Ba4Cu2Sc2O9 [Fmmm]
functional: r²SCAN+U
E above hull: 6 meV/atom
theoretical density: 5.54 g/cm³

monoclinic AuGeAs2 [C2/m, monoclinic], biaxial ε_∥ = +1%, (100) plane
functional: DFT-r2SCAN
cell parameter a: 11.29 angstrom
length of lattice vector b: 3.699 angstrom
unit-cell edge length c: 4.187 angstrom
theoretical density: 8.477 g/cm³
mean NN distance: 2.566 angstrom
minimum distance from Au to its nearest neighbors: 2.543 angstrom

hexagonal ScCaB4 [P6/mmm, hexagonal]
functional: DFT (LDA)
D(E) averaged from about 0.4 eV below to about 0.4 eV above E_F: 0.257 states/eV per atom

tetragonal ZnAu2Y2 [P4/mbm, tetragonal]
functional: DFT-r2SCAN
V/N: 22.6 Å³/atom

foordite (Nb2SnO6)
functional: DFT-HSE06
high-frequency dielectric constant: 5.73
refractive index n: 2.39
optical birefringence: 0.250
R (below E_g): 0.169
α_e: 17.1 Å³ per formula unit

trigonal SnTaHfS6 [P3m1, trigonal], iodine dopant on a sulfur site (I_S) (site 3 of 6), substituted fraction x = 1/24
functional: HSE06+D3(BJ)
substitutional energy: 1.12 eV

orthorhombic SnRa3S [Pnma, orthorhombic]
functional: DFT-r2SCAN
V/N: 46.1 Å³/atom

NbAsS [Immm], +3% uniaxial strain along [001], other dimensions held
functional: DFT-PBEsol
lowest q = 0 optical phonon frequency ν_opt (minus sign if imaginary): 34.65 1/cm

TaNbCo3Cu [R3m], +1.5% biaxial strain in the (0001) plane
functional: DFT-PBEsol
V/N: 12.7 Å³/atom

triclinic C8H8NO9Pr [P-1, triclinic]
functional: r²SCAN+rVV10
remark: 4f levels left out
band-gap shift per unit pressure: 7.8 meV/GPa
computed dE_g/d ln V: -0.23 eV
computed a_V (lowest direct gap): 0.03 eV
bulk modulus of elasticity: 29.5 GPa

TlTiO(PO4) [Pna21]
functional: r²SCAN shifted to the HSE06 gap
photon energy hν at the 1 per micron onset of direct absorption: 4.09 eV
computed absorption edge offset above E_g: 0.14 eV
photon energy hν at the 10 per micron onset of direct absorption: 4.23 eV
direct contribution to the absorption coefficient at 589 nm: 0.00 per μm
ideal PCE at 0.5 μm absorber thickness (direct transitions only): 0.0 %

Ca5Si2N6 [C2/m], Al on Si's site, site 4i at 0.33 0 0.43, in the growth that favours it most
functional: r²SCAN with HSE06 band edges
remark: further charges may be stable
E_form (E_F at midgap): -0.10 eV